Calculated properties

With DFT (r2SCAN), we obtain for Ba4MgAg3 [No. 25] (remark: metallic, and in good metals electrons carry most of the heat) a bulk modulus divided by modulus of rigidity of 2.37, a longitudinal wave speed cL of 2.53 km/s, a transverse elastic wave velocity vt of 1.32 km/s, a Debye sound velocity vD of 1.47 km/s, a Debye temperature of 130 K and a minimum lattice thermal conductivity κ_min of 0.25 W/mK.

Calculations on a (21-30)-oriented Y3GeN2 surface [No. 194] with DFT (r2SCAN) yield a vacuum work function of 2.51 eV.

Calculations on Cs5Br4Cl [Immm] with r²SCAN+rVV10 yield a root mean square displacement (RMSD) of Cs along the crystallographic a axis at 298 K of 0.186 angstrom, a r.m.s. amplitude of vibration of cesium parallel to the b axis at 298 K of 0.191 angstrom, an rms displacement of Cs along c at 298 K of 0.187 angstrom, a root mean square displacement (RMSD) of Br along the crystallographic a axis at 298 K of 0.192 angstrom, a r.m.s. amplitude of vibration of bromine parallel to the b axis at 298 K of 0.192 angstrom and an rms displacement of Br along c at 298 K of 0.193 angstrom.

With r²SCAN+U, we obtain for Fe6In7AlO21 [P63/m] a shear modulus of elasticity of 78 GPa and a Young's modulus of 206 GPa.

Calculations on CsNaYCl5 [C2/c] with r²SCAN+rVV10 yield a conduction-band effective mass of 2.00 m₀.

With DFT (r2SCAN), we obtain for HfZr2P [Cmcm] a hafnium 5d occupation number per atom of 3.0, a centre of gravity of the occupied Hf 5d states with respect to the Fermi energy of -1.65 eV, a zirconium 4d occupation number per atom of 3.1, a centre of gravity of the occupied Zr 4d states with respect to the Fermi energy of -1.84 eV, a phosphorus 3p occupation number per atom of 3.7 and a centre of gravity of the occupied P 3p states with respect to the Fermi energy of -4.13 eV.

Calculations on HgZnTe2 [No. 31] with r²SCAN+rVV10 yield an E_form of -0.34 eV per atom.

With r²SCAN with HSE06 band edges, we obtain for a V_Ag center in AgSO3F [No. 4] (Wyckoff position 2a at (0.21, 0, 0.19), chemical potentials most favourable to the defect) (remark: further charges may be stable; Its formation energy is below zero at every Fermi level, so either the crystal takes up this defect in bulk, or a competing phase that would limit it isn't listed) an E_form (EF at midgap) of -0.87 eV.

With WC, we obtain for Mn2Ni3Ag [No. 123] a density of states within about 0.2 eV of the Fermi energy of 0.604 states/eV per atom, a spin polarization near EF of 8.57 % and a largest atomic spin magnetic moment of 3.173 μB.

With DFT-PBEsol, we obtain for Mg6ZnO7 [R-3m] a conduction-band effective mass of 0.42 m₀.

Calculations on C16H20Gd2O20S2 [No. 2] with r²SCAN+rVV10 yield an E_form of -1.02 eV per atom.

Calculations on wurtz-stannite Cu2CdSiSe4 with the study of doping limits (r²SCAN+rVV10, against HSE06's band edges) yield an n-type doping limit below the conduction band minimum of 0.79 eV and a p-type Fermi-level pinning energy above the valence-band maximum of 0.05 eV.

Calculations on Mg3PtAl3Ge2 [No. 189] with DFT (r2SCAN) yield a R at λ = 450 nm of 53 %, a R at λ = 550 nm of 60 %, a R at λ = 633 nm of 56 % and a R at λ = 650 nm of 55 %.

Calculations on AgInAlSe4 [No. 82] with r²SCAN+rVV10 (remark: elastically unstable) yield a volumetric mass density of 5.14 g/cm³.

Calculations on TiVGa [No. 129] with DFT (r2SCAN) yield a mean net atomic charge of V from Bader analysis of 0.40 e and a mean net atomic charge of Ga from Bader analysis of -1.01 e.

Calculations on ZrTa3V8 [P3m1] with DFT (r2SCAN) yield an ε″ (interband, 0.5 eV) of 82, an ε″ (interband, 0.75 eV) of 57, an ε″ (interband, 1 eV) of 50, an ε″ (interband, 1.25 eV) of 40, an ε″ (interband, 1.5 eV) of 39 and an ε″ (interband, 2 eV) of 37.

Calculations on TlMgUBr6 [No. 163] with r²SCAN+U yield a conduction-band effective mass parallel to the ab plane of 1.1 m₀ and an effective electron mass in the c direction of 3.1 m₀.

With r²SCAN+U, we obtain for HfVO4 [No. 13] (temp. 300 K) a lattice thermal conductivity along the a axis within a single 100 nm grain of 5.4 W/mK, a lattice thermal conductivity along the b axis within a single 100 nm grain of 4.4 W/mK and a κL along c in a single 100 nm grain of 6.2 W/mK.

Calculations on p-type carriers in Sr2ZnF6 [No. 64] with HSE06 + SOC (remark: The holes are so heavy that they may hop rather than move in bands, which the calculation assumes) yield a peak thermoelectric power factor per relaxation time at room temperature of 21 ×10¹⁰ W/(m K² s), a peak thermoelectric power factor per relaxation time at 600 K of 25 ×10¹⁰ W/(m K² s) and a peak thermoelectric power factor per relaxation time at 900 K of 27 ×10¹⁰ W/(m K² s).

With r²SCAN+U, we obtain for PbCd2MnO6 [No. 14] an absolute local spin moment on Mn including SOC of 2.69 μB and a spin contribution to the total magnetic moment with SOC of 3.00 μB per formula unit.

Calculations on Ba3Mg2Sb4 [C2/m] with r²SCAN+rVV10 (remark: metallic, and in good metals electrons carry most of the heat) yield a bulk modulus divided by modulus of rigidity of 1.66, a longitudinal wave speed cL of 3.62 km/s, a transverse elastic wave velocity vt of 2.09 km/s, a Debye sound velocity vD of 2.32 km/s, a Debye temperature of 211 K and a minimum lattice thermal conductivity κ_min of 0.41 W/mK.

With DFT (r2SCAN), we obtain for V5P3 [No. 193] an optical absorption per unit volume of a small spherical particle in water between 400 and 700 nm of 14 μm²/μm³ and an optical absorption per unit volume of a small spherical particle in water between 700 and 1350 nm of 4.3 μm²/μm³.

Calculations on K3Cu(CN)4 [No. 161] with DFT (r2SCAN) yield a strongest infrared line wavenumber of 2113 cm^-1, an intensity of the strongest IR band of 853 km/mol, a total infrared absorption intensity of 2189 km/mol and a highest LO frequency of the IR-active modes of 2143 cm^-1.

With DFT (r2SCAN), we obtain for YbAuIn [P-62m] an Yb-projected mean phonon frequency of 79 cm^-1, an Au-projected mean phonon frequency of 77 cm^-1 and an In-projected mean phonon frequency of 106 cm^-1.